Calculated properties

compound; space group; functional; result
IrRhCoCu; P3m1; LDA; "cell volume 49.51 Å³; number of formula units Z 1"
CsAlSe2; C2/c; r²SCAN; unit cell volume (16 atoms) 557.0 Å³
MgAg2SnS4; I-4; GGA-PBE; "cell volume V (16 atoms) 390.5 Å³; volume per atom 24.41 Å³"
Ba2AgUO6; I4/mmm; r2SCAN+U; unit-cell volume (20 atoms) 321.8 Å³
TiHf2CN2; I4mm; LDA; "conventional cell volume 130.1 Å³; number of formula units Z 2; volume per atom 10.84 Å³"
Sc3ZrP4; P6_3/mmc; r²SCAN; unit cell volume (Z = 2) 298.7 Å³
Ti5VSb2; P-4m2; r²SCAN; unit cell volume (Z = 1) 138.4 Å³
Cu2Ti2O5; P2; r²SCAN; "unit cell volume (Z = 8) 861.1 Å³; volume per atom 11.96 Å³"
Hf6BAs2; P-62m; r²SCAN; cell volume V (9 atoms) 161.2 Å³
MgCdSe2; P-4m2; GGA-PBEsol; volume of the unit cell (4 atoms) 108.6 Å³
NbMoCN; P3m1; rSCAN; "unit-cell volume 43.10 Å³; number of atoms in the cell 4"
zinc silicon nitride; P3m1; GGA-PBEsol; unit cell volume (4 atoms) 41.69 Å³
MnCo7; Im-3m; r²SCAN; "volume of the unit cell 180.5 Å³; number of formula units Z 2"
FeVF6; R-3; HSE; "volume of the unit cell (hexagonal axes) 322.8 Å³; number of formula units Z 3"
FeGa2O4; I4_1/amd; r2SCAN+U; "unit cell volume 296.2 Å³; number of atoms in the cell 28"
Sc2NpO6; P42/mnm; r²SCAN; "conventional cell volume 229.5 Å³; number of atoms in the cell 18"